Computed values

Formula & Symmetry & Theory & Remark & Result \\
\hline
Ag1 Te3 Tl1 Zr1 & P2$_1$/m & r2SCAN+rVV10 & - & 6s orbital population per Tl atom (occupied states) 1.9; VBM-referenced center of mass of the occupied Tl 6s partial DOS -5.26 eV; 6p orbital population per Tl atom (occupied states) 1.1; 4d orbital population per Ag atom (occupied states) 9.8; VBM-referenced center of mass of the occupied Ag 4d partial DOS -4.78 eV; 4d orbital population per Zr atom (occupied states) 2.8 \\
Cd1 Dy1 Ga1 & P$\bar{6}$2m & r2SCAN & 4f levels left out & calculated band gap 0.00 eV \\